Calculated properties

When MgS (Fm-3m) is measured, the formation enthalpy is -1.793 eV/atom (298.15 K). PBE0 predicts that rock-salt MgS has a formation energy from the elements of -1.6 eV per atom.